With DD-RSH-CAM, as a correction to r²SCAN+rVV10, we obtain for the (100) surface of Lu2Be2SiO7 in P-421m (remark: about 0.6 eV more on a face of like energy) a depth of the valence band maximum below the vacuum level from DD-RSH-CAM of 8.50 eV and a surface electron affinity χ calculated with DD-RSH-CAM of -0.03 eV.